Calculated properties

| Formula | Space group | Functional | Result |
|---|---|---|---|
| TiCu6Zn | C2/m, monoclinic | r2SCAN | bulk resistivity times mean free path along the axis where the product is largest 28.2 ×10⁻¹⁶ Ω m² |
| Sc6ZnP2 | P-62m, hexagonal | r2SCAN | bulk resistivity times mean free path along the axis where the product is largest 49.0 ×10⁻¹⁶ Ω m²; transport spin polarisation 46 % |
| TiFe6Al5 | C2/m, monoclinic | r2SCAN | bulk resistivity times mean free path along the axis where the product is largest 41.8 ×10⁻¹⁶ Ω m² |
| Cu2ZnTe3 | Cc | r²SCAN+rVV10 | bulk resistivity times mean free path along the axis where the product is largest 18.0 ×10⁻¹⁶ Ω m² |
| Ca2Pd2Sn3 | C2/m | r2SCAN | bulk resistivity times mean free path along the axis where the product is largest 20.7 ×10⁻¹⁶ Ω m² |
| CaLaIn | P3m1 | r2SCAN | bulk resistivity times mean free path along the axis where the product is largest 281 ×10⁻¹⁶ Ω m² |
| Ag4OF2 | I4/mmm, tetragonal | r2SCAN | bulk resistivity times mean free path along the axis where the product is largest 247 ×10⁻¹⁶ Ω m² |
| Ag2Au3In | Cmmm, orthorhombic | r2SCAN | bulk resistivity times mean free path along the axis where the product is largest 10.6 ×10⁻¹⁶ Ω m² |
| NiPt | Pmmm | r2SCAN | bulk resistivity times mean free path along the axis where the product is largest 8.74 ×10⁻¹⁶ Ω m²; transport spin polarisation 29 % |
| Cu3Ag | P63/mmc | r2SCAN | bulk resistivity times mean free path along the axis where the product is largest 8.12 ×10⁻¹⁶ Ω m² |
| La2MgAlN | P4/mmm, tetragonal | r2SCAN | bulk resistivity times mean free path along the axis where the product is largest 46.0 ×10⁻¹⁶ Ω m² |
| La2RuZn2 | C2/m, monoclinic | r2SCAN | bulk resistivity times mean free path along the axis where the product is largest 33.1 ×10⁻¹⁶ Ω m² |
| Ce3Ni13B2 | P6/mmm | r2SCAN | bulk resistivity times mean free path along the axis where the product is largest 25.0 ×10⁻¹⁶ Ω m²; transport spin polarisation -22 % |
| NiZr3S6 | R-3 | r2SCAN | bulk resistivity times mean free path along the axis where the product is largest 62.7 ×10⁻¹⁶ Ω m² |
| Li3Cu4Ga2 | P-3m1 | r2SCAN | bulk resistivity times mean free path along the axis where the product is largest 12.7 ×10⁻¹⁶ Ω m² |
| Sr3Cu8Zn3 | Immm, orthorhombic | r2SCAN | bulk resistivity times mean free path along the axis where the product is largest 39.4 ×10⁻¹⁶ Ω m² |
| NiAu4Zn2 | I4/mmm, tetragonal | r2SCAN | bulk resistivity times mean free path along the axis where the product is largest 33.4 ×10⁻¹⁶ Ω m² |
| SrAu2ZnGe | Imm2, orthorhombic | r2SCAN | bulk resistivity times mean free path along the axis where the product is largest 20.7 ×10⁻¹⁶ Ω m² |
| Mg3Pt3In | R-3m, rhombohedral | r2SCAN | bulk resistivity times mean free path along the axis where the product is largest 13.1 ×10⁻¹⁶ Ω m² |
| Hf6Ga2B | P-62m | r2SCAN | bulk resistivity times mean free path along the axis where the product is largest 41.7 ×10⁻¹⁶ Ω m² |
| Ag3Ga4 | C2/m, monoclinic | r2SCAN | bulk resistivity times mean free path along the axis where the product is largest 14.3 ×10⁻¹⁶ Ω m² |
| CaZrIr | P4/nmm, tetragonal | r2SCAN | bulk resistivity times mean free path along the axis where the product is largest 38.5 ×10⁻¹⁶ Ω m² |
| ThRh2Si2 | I4/mmm, tetragonal | r2SCAN | bulk resistivity times mean free path along the axis where the product is largest 17.2 ×10⁻¹⁶ Ω m² |
| MnRh2 | Pnma, orthorhombic | r2SCAN | bulk resistivity times mean free path along the axis where the product is largest 25.7 ×10⁻¹⁶ Ω m² |